DFT results

Calculations on tetragonal TiVGe(001) in I4/mmm (6.9-Å-thick slab) with hybrid DFT (HSE06) yield an electron work function of 3.56 eV.
With DFT (r2SCAN), we obtain for perovskite CaRhO3(100) in Pnma an electron work function of 5.29 eV.
Calculations on the (01-14) surface of Y3Cu2Ga in P-3m1 with r²SCAN+rVV10 yield an electron work function of 3.56 eV.
Calculations on the (101) surface of LuCu2O4 in I41/a (ending in O over LuO) with DFT (r2SCAN) yield an electron work function of 4.89 eV.
Calculations on trigonal Ni2Ga3(0001) in P-3m1 (top layer Ga, then Ni) with DFT (r2SCAN) yield an electron work function of 4.63 eV.
With DFT (r2SCAN), we obtain for tetragonal YAu2Si2(101) in I4/mmm (top layer Y, then Au) an electron work function of 2.84 eV.
Calculations on the (101) surface of LaTiNbIr2 in I-4m2 (ending in half a plane of La over Nb) with DFT (r2SCAN) yield an electron work function of 3.02 eV.
With r²SCAN+rVV10, we obtain for tetragonal In2GeTe4(001) in I-42m (top layer half a layer of Ge, then 2 Te) an electron work function of 4.62 eV.